Calculated properties

formula, functional, remark, vibrational entropy at 300 K [k_B per atom], zero-point energy [meV/atom]
amorphous Fe44P25Co17Si14 alloy, r2SCAN meta-GGA, a learned potential made the glass, 3.10, 45.1
amorphous Sb22As18Se60, r2SCAN+rVV10, a learned potential made the glass, 5.27, 23.4
amorphous 46.5ZnO–16.3In2O3–20.9HfO2–16.3GeO2 (mol%), r2SCAN+rVV10, a learned potential made the glass, 2.65, 63.6
amorphous Si53Ba31B16 oxynitride with 38% N, r2SCAN+rVV10, a learned potential made the glass, 2.14, 93.7
amorphous 31.5Ta2O5–29.8Al2O3–38.7ZrO2 (mol%), r2SCAN+rVV10, a learned potential made the glass, 2.12, 77.3
"an amorphous solid of 65.0% SiO2, 5.0% B2O3, 17.6% Na2O, 7.5% CaO, 4.9% MgO by moles", r2SCAN+rVV10, a learned potential made the glass, 2.06, 92.2
a-Ga19Se81, r2SCAN+rVV10, a learned potential made the glass, 5.02, 26.1
amorphous Si62Mg17Ba11Al10 oxynitride with 20% N, r2SCAN+rVV10, a learned potential made the glass, 1.83, 94.8
amorphous 69SiO2–31CaO (mol%), r2SCAN+rVV10, a learned potential made the glass, 1.95, 93.0
a-As10Te90, r2SCAN+rVV10, a learned potential made the glass, 6.18, 16.7
a-Sb9Te54Se37, r2SCAN+rVV10, a learned potential made the glass, 5.92, 18.7
amorphous C65B28H7 at 3.063 g/cm³, r2SCAN+rVV10, a learned potential made the glass; the glass is under strong stress, 0.506, 172